Within r2SCAN linear response, Monte Carlo, lithium ferrite in P4332 is found to have a Curie temperature by linear response of 932 K. When LiFe5O8 (P4332) is measured, the Curie temperature is 918 K.